When BaSrHf2O6 [Fm-3m] is calculated with PBEsol, the conventional cell volume (40 atoms) is 565.7 Å³.

We ran PET-OMAD-S (machine-learned potential) on luzonite-type Ga3InP4 [P-43m] and found that its unit cell volume is 171.0 Å³ and its number of atoms in the cell is 8.

We ran r²SCAN on Ni3HgSnS2 [R-3m] and found that its unit cell volume (hexagonal axes) is 341.2 Å³ and its number of formula units Z is 3.

We ran r²SCAN on Nb3VRu2 [Pm] and found that its unit-cell volume is 94.56 Å³ and its number of atoms in the cell is 6.

When MoPO5 [C2/c] is calculated with r²SCAN, the unit cell volume is 345.4 Å³ and the number of formula units Z is 4.

We ran SevenNet-0 (machine-learned potential) on ZnHfO3 [R-3] and found that its unit cell volume (hexagonal axes) is 355.8 Å³, its number of formula units Z is 6 and its volume per atom is 11.86 Å³.

We ran PET-OMAD-S (machine-learned potential) on CsCl-type caesium auride [Pm-3m] and found that its volume of the unit cell is 71.92 Å³ and its number of atoms in the cell is 2.

We ran r2SCANh on Ba2YInTe5 [Cmc2_1] and found that its volume of the unit cell (36 atoms) is 1337 Å³.

We ran HSE06 on Zn2GeCl3F3 [Pna2_1] and found that its volume of the unit cell (Z = 4) is 891.4 Å³.

When Cu2PbSnSeTe3 [Ama2] is calculated with PBEsol, the unit cell volume (32 atoms) is 957.5 Å³ and the volume per atom is 29.92 Å³.

We ran r2SCAN+U on MgNi2O4 [Cm] and found that its cell volume (84 atoms) is 830.8 Å³.

We ran PBEsol on Sn2ScTaO6 [Fm-3m] and found that its unit cell volume (Z = 4) is 527.3 Å³.

When CdSb2 [P41212] is calculated with r2SCAN+rVV10, the unit cell volume is 847.4 Å³, the number of atoms in the cell is 24 and the volume per atom is 35.31 Å³.

When Nd6CuW2O13Cl5 [P-1] is calculated with r2SCAN+rVV10, the volume of the unit cell (Z = 2) is 790.6 Å³.

When C3Si5 [Pmm2] is calculated with r²SCAN, the volume of the conventional unit cell (8 atoms) is 103.7 Å³.

When Cs2TlCrF6 [Fm-3m] is calculated with PBE, the cell volume is 812.4 Å³ and the number of formula units Z is 4.

We ran r²SCAN on NbRuGe [Pnma] and found that its volume of the unit cell (Z = 4) is 185.6 Å³.

When In8Ga24BiP31 [P1] is calculated with r2SCANh, the unit cell volume is 1388 Å³, the number of atoms in the cell is 64 and the volume per atom is 21.68 Å³.

When NbReS2Se2 [R3m] is calculated with optB88-vdW, the cell volume V (hexagonal axes, 18 atoms) is 360.0 Å³.

When CsKBiF6 [P3m1] is calculated with MS-PBEl, the unit-cell volume (9 atoms) is 187.6 Å³.

We ran r²SCAN on LaAgBi2 [P4/nmm] and found that its volume of the unit cell (Z = 2) is 229.3 Å³.

We ran PBEsol on InGaAlSb3 [P3m1] and found that its conventional cell volume (Z = 1) is 184.9 Å³ and its volume per atom is 30.82 Å³.

We ran PBEsol on Al5P2As2Sb [R3m] and found that its unit cell volume (hexagonal axes) is 689.8 Å³ and its number of formula units Z is 3.

When BaCaH2N2 [I4_1md] is calculated with PET-OMAD-S (machine-learned potential), the unit cell volume (24 atoms) is 345.6 Å³.